Computed values

Within HSE06 + spin-orbit coupling, monoclinic Pd4Ti2HfAs4 in Pm, no. 6 is found to have an intrinsic conductivity normalised by the relaxation time τ at 300 K of 19 ×10¹⁸ per Ω m s, an intrinsic conductivity normalised by the relaxation time τ at 600 K of 21 ×10¹⁸ per Ω m s and an intrinsic conductivity normalised by the relaxation time τ at 900 K of 23 ×10¹⁸ per Ω m s.